formula & space group & method & remark & result \\
\hline
Hg2Ge2P3As & C2 & r²SCAN & - & shear modulus (Hill average) 36.96 GPa; Young's modulus (Hill average) 94.48 GPa; Poisson's ratio (Hill average) 0.278; longitudinal speed of sound in a polycrystal 4.340 km/s; transverse speed of sound in a polycrystal 2.407 km/s; elastic Debye temperature 279.7 K \\
monoclinic ordered Sn₁.₅Ge₃.₅C & Cm, No. 8 & PET-OMAD-S (machine-learned potential) & doubtful: it relaxed to a cell whose proportions differ from the given one's by over 8% & shear modulus (Hill average) 16.83 GPa; Young's modulus (Hill average) 46.33 GPa; Poisson's ratio (Hill average) 0.376; longitudinal speed of sound in a polycrystal 3.748 km/s; transverse speed of sound in a polycrystal 1.671 km/s; elastic Debye temperature 205.4 K \\
tetragonal In₂GeS & I4̄2d, No. 122 & PBEsol & - & shear modulus (Hill average) 20.94 GPa; Young's modulus (Hill average) 55.13 GPa; elastic constant C11 64.93 GPa; elastic constant C12 43.01 GPa; elastic constant C13 40.74 GPa; elastic constant C33 71.62 GPa \\
tetragonal V₃CoNi₂ & P4/mmm, No. 123 & PET-OMat-S (machine-learned potential) & - & shear modulus (Hill average) 80.68 GPa; Young's modulus (Hill average) 213.3 GPa; elastic constant C11 356.2 GPa; elastic constant C12 98.97 GPa; elastic constant C13 137.4 GPa; elastic constant C33 336.2 GPa \\
tetragonal MgLaGe₂ & P4/mmm, No. 123 & MACE-MPA-0 (machine-learned potential) & - & shear modulus (Hill average) 33.66 GPa; Young's modulus (Hill average) 83.58 GPa; elastic constant C11 80.66 GPa; elastic constant C12 32.07 GPa; elastic constant C13 39.02 GPa; elastic constant C33 111.1 GPa \\
cubic SnCuGe & F4̄3m, No. 216 & AM05 & - & shear modulus (Hill average) 7.85 GPa; Young's modulus (Hill average) 22.84 GPa; elastic constant C11 119.2 GPa; elastic constant C12 64.71 GPa; elastic constant C44 2.21 GPa; Poisson's ratio (Hill average) 0.454 \\
orthorhombic BaAgNaSe₂ & Cmme, No. 67 & r²SCAN & - & shear modulus (Hill average) 14.99 GPa; Young's modulus (Hill average) 39.58 GPa; Poisson's ratio (Hill average) 0.320; longitudinal speed of sound in a polycrystal 3.289 km/s; transverse speed of sound in a polycrystal 1.693 km/s \\
orthorhombic MoAu₅ & Cmmm, No. 65 & EAM (force field) & not the ground state & shear modulus (Hill average) 27.00 GPa; Young's modulus (Hill average) 76.62 GPa; Poisson's ratio (Hill average) 0.419; longitudinal speed of sound in a polycrystal 3.326 km/s; transverse speed of sound in a polycrystal 1.244 km/s; elastic Debye temperature 163.0 K \\